Calculated properties

At the r²SCAN+rVV10 level, NaCaTmS3 in C2/m, no. 12 (temperature: 300) shows a lattice thermal conductivity in its best direction at 300 K by the Boltzmann equation in r2SCAN of 4.57 W/(m K), a mean lattice thermal conductivity with one isotope of each element at 300 K by the Boltzmann equation in r2SCAN of 4.10 W/(m K), a share of the heat-carrying phonons' scattering that is by four-phonon collisions at 300 K by the Boltzmann equation in r2SCAN of 7.2 %, a free path beyond which half of the heat is carried at 300 K by the Boltzmann equation in r2SCAN of 50.4 nm, a lattice thermal conductivity along a at 300 K by the Boltzmann equation in r2SCAN of 4.53 W/(m K) and a lattice thermal conductivity along b at 300 K by the Boltzmann equation in r2SCAN of 4.34 W/(m K).
According to r²SCAN, La3ZnSi3 in Imm2, no. 44 has a mean Bader charge (La) of 1.28 e, a mean Bader charge (Zn) of -0.49 e and a mean Bader charge (Si) of -1.12 e.
At the r²SCAN level, Ca2IrPt3Al4 in P-4m2, no. 115 shows a plasma frequency of 4.31 eV, a rms Fermi velocity of 6.19 ×10⁵ m/s, a resistivity times mean free path of 17.3 ×10⁻¹⁶ Ω m², a lowest plasma frequency of 3.82 eV, a highest plasma frequency of 4.54 eV and a resistivity times mean free path along best axis of 15.0 ×10⁻¹⁶ Ω m².
According to r²SCAN+rVV10, a Pt (111) [Fm-3m]/NbP (001) [I41md] stack has a shortest distance across of 2.58 Å.